Simulation summary

## LaNiIn2 (space group No. 63)
r²SCAN results
cell volume: 1811 Å³
number of formula units Z: 20

## Ba2SnTiO6 (space group No. 123)
GGA-PBE results
cell volume: 138.9 Å³
number of atoms in the cell: 10

## Ga6SnTe10 (space group No. 5)
r²SCAN+rVV10 results
cell volume (68 atoms): 2158 Å³
volume per atom: 31.74 Å³

## PbTiO3 (space group Amm2)
GGA-PBE results
cell volume: 130.6 Å³
number of formula units Z: 2

## CuCoSe2 (space group No. 122)
r²SCAN+rVV10 results
cell volume: 319.7 Å³
number of atoms in the cell: 16
volume per atom: 19.98 Å³

## BeCu2PbS4 (space group No. 121)
r²SCAN results
cell volume (Z = 2): 305.5 Å³

## YNi2Cu4 (space group I4/mmm)
r²SCAN+rVV10 results
cell volume (Z = 2): 183.9 Å³
volume per atom: 13.13 Å³

## AgMg2AlSe4 (space group No. 121)
r²SCAN+rVV10 results
cell volume: 402.6 Å³
number of atoms in the cell: 16
volume per atom: 25.16 Å³

## BaMgO2 (space group No. 123)
rigid-ion Morse (force field) results
cell volume: 65.82 Å³
number of formula units Z: 1

## Rh2ZnB2 (space group No. 139)
r²SCAN results
cell volume (10 atoms): 108.6 Å³
volume per atom: 10.86 Å³

## Sr2NiP2O8 (space group No. 12)
PBE+U results
cell volume: 384.3 Å³
number of formula units Z: 2

## Sr16Ti6IrTaO32 (space group No. 123)
r²SCANh results
cell volume (56 atoms): 765.0 Å³